DFT results

Ba₃GaSb₃ (Cmce, no. 64) | r2SCAN+rVV10 | volume: 38.3 Å³ per atom